1. Al₂Be₃Si₆O₁₈ beryl: LDA elastic constant C33 285 GPa, elastic constant C44 62.0 GPa, elastic constant C66 84.9 GPa; vs measured: C33 277.6 GPa (beryl, single crystal, 298 K), C44 65.3 GPa (beryl, single crystal, 298 K), C66 97.25 GPa (beryl)
2. SnY₄GeC (Cmcm): r2SCAN mean Bader charge (Y) 1.67 e, mean Bader charge (Sn) -2.20 e, mean Bader charge (Ge) -2.22 e, mean Bader charge (C) -2.27 e
3. orthorhombic MgB₇ (010)/cubic GeTe (110): r2SCAN+rVV10 with HSE06 band edges valence offset (film less substrate) -1.18 eV, conduction offset (film less substrate) 0.69 eV
4. MgSr₄Ba₄ (I4/m): r2SCAN mean Bader charge (Ba) 0.62 e, mean Bader charge (Sr) -0.23 e, mean Bader charge (Mg) -1.58 e
5. amorphous silicon tantalum lanthanum oxide (Ta/(Si+Ta+La) = 0.25, La/(Si+Ta+La) = 0.15): r2SCAN (remark: a learned potential made the glass) formation energy -3.046 eV/atom
6. BiCs₃O₃ (P2₁3): r2SCAN+rVV10 and r2SCAN strongest Raman line 512 cm-1, strongest Raman line percent of area 32, strongest Raman line efficiency 200 ×10⁻⁹ per cm per sr, total Raman efficiency 620 ×10⁻⁹ per cm per sr, mean electronic permittivity 3.38
7. AlCuRhZr (F4̄3m): r2SCAN states at the Fermi level per eV per atom of its element (Zr 4d) 1.08, states at the Fermi level per eV per atom of its element (Rh 4d) 0.50, states at the Fermi level per eV per atom of its element (Cu 3d) 0.27, states at the Fermi level per eV per atom of its element (Al 3p) 0.48
8. Al₅CrLa (P4/mmm): r2SCAN absorption of a small sphere in water (400 to 700 nm) 14 μm²/μm³, absorption of a small sphere in water (700 to 1350 nm) 3.6 μm²/μm³
9. Ca₃Ge₂As₄ (P2₁/c): r2SCAN shifted to the HSE06 gap computed onset above band gap 0.48 eV, onset of direct absorption at 10 per μm 2.10 eV, direct absorption at 589 nm 10 per μm, efficiency of an ideal solar cell 0.5 μm thick by direct absorption 20.1 %
10. Y₈SbTe₄Se₃ (R3̄m), neutral vacancy on the yttrium sublattice (next to 3 Se and 3 Te), 32-atom simulation cell: r2SCAN mean outward shift of the defect site's first shell of neighbours 0.020 Å, largest shift of a host atom 0.129 Å
11. C₄H₁₀N₁₂O₈ (C2/c): r2SCAN+rVV10 energy above hull 565 meV/atom, cohesive energy 4.10 eV/atom, density 1.80 g/cm³
12. Ni₃VP₄O₁₆ (Pm): r2SCAN+U net magnetic moment 0.21 μB/atom
13. MnO(SeO4) (C2/c): Meep, on r2SCAN with the gap of HSE06 wire-grid extinction ratio at 365 nm 6.3 dB, wire-grid transmittance at 365 nm 86 %
14. MgIr2Zn6 (R-3m): r2SCAN shear modulus 65.0 GPa, Young's modulus 170 GPa, Poisson ratio 0.31, density 10.6 g/cm³, hydrostatic bulk modulus 148 GPa, universal anisotropy index 0.44
15. BeMg₂O₃ (Pmn2₁): r2SCAN formation energy -2.93 eV/atom
16. Sc₂SrS₄ (Pnma), (100) surface plane, Sr-terminated, with S beneath, from the bulk band edges: HSE06 surface electron affinity 2.76 eV